Computed values

When scandium dioxide (ScO2) (C2/m) (partner: Ag(001), face: (0 0 1)) is calculated with r²SCAN, the r2SCAN work of adhesion to Ag(001) is 0.41 J/m2.

When copper(I) tetracyanoborate (CuBC4N4) (P-43m) is calculated with r²SCAN, the r2SCAN work of adhesion to Ag(001) is 0.07 J/m2, the interfacial energy with Ag(001) (r2SCAN) is 1.22 J/m2 and the adhesion-to-cohesion ratio for contact with silver (001) at the r²SCAN level is 0.03.